evGW0 from r2SCAN run on Y3SbO7 (Cmcm, no. 63) finished: minimum direct band gap (evGW0) = 6.04 eV
evGW0 from r2SCAN run on chalcopyrite BeCN2 (I-42d) finished: minimum direct band gap (evGW0) = 6.01 eV
evGW0 from r2SCAN run on CdGeS (Imm2, no. 44) finished: minimum direct band gap (evGW0) = 0.89 eV